Calculated properties

Na3PO4 (space group I-42m) by r2SCAN → unit-cell volume (16 atoms) 202.7 Å³
dhcp Al (space group P63/mmc) by PBEsol → unit-cell volume (4 atoms) 64.35 Å³
Ti2ZnAl (space group #123) by r2SCAN → unit-cell volume (Z = 1) 63.28 Å³
SrHg2InBi (space group #12) by PBEsol → unit-cell volume 564.0 Å³, number of atoms in the cell 20
Ge3SnS2Se2 (space group #65) by r2SCAN → unit-cell volume 355.9 Å³, number of formula units Z 2, volume per atom 22.24 Å³
Th7Rh3 (space group P63mc) by PBEsol → unit-cell volume (Z = 2) 522.6 Å³
HgW7F48 (space group Pm) by r2SCAN+rVV10 → unit-cell volume 756.6 Å³, number of formula units Z 1
Zr2Pt9Ge (space group #123) by r2SCAN → unit-cell volume 191.3 Å³, number of formula units Z 1
Cr3W6Re2 (space group #12) by r2SCAN → unit-cell volume 321.7 Å³, number of atoms in the cell 22
WHfS4 (space group #74) by r2SCAN → unit-cell volume 486.7 Å³, number of atoms in the cell 24
SrIrSi (space group #129) by r2SCAN+SOC → unit-cell volume (Z = 2) 147.8 Å³
BaSc2Te4 (space group #10) by r2SCAN → unit-cell volume 252.3 Å³, number of atoms in the cell 7, volume per atom 36.05 Å³
Rb2KI3 (space group #164) by PET-MAD-S 1.6 (machine-learned potential) → unit-cell volume 290.6 Å³, number of atoms in the cell 6
CsLi6BiO6 (space group #166) by r2SCAN → unit-cell volume (hexagonal axes) 467.9 Å³, number of formula units Z 3
Mg4InGaP2N8 (space group Pm) by MACE-MPA-0 (machine-learned potential) → unit-cell volume (16 atoms) 187.3 Å³
NaLuCl4 (space group #121) by r2SCAN+rVV10 → unit-cell volume 324.6 Å³, number of atoms in the cell 12